PBEsol+SOC run on zinc mercury tin arsenide ZnHgSn2As4 (I-4) (remark: doubtful: it includes the strain energy of another functional's geometry) finished: energy relative to the composition-weighted average of HgSnAs2 and ZnSnAs2 in their I-42d forms = 4.212 meV atom⁻¹